First-principles data

matlockite (PbFCl) in P4/nmm was studied in LDA (remark: doubtful), where its direction-averaged hole mass mh (harmonic mean) equals 1.535 mₑ.
Within PET-MAD-S 1.6 (machine-learned potential), trigonal CaMg2Sb2 in P-3m1, no. 164 is found to have an E_f of -0.90 eV atom⁻¹.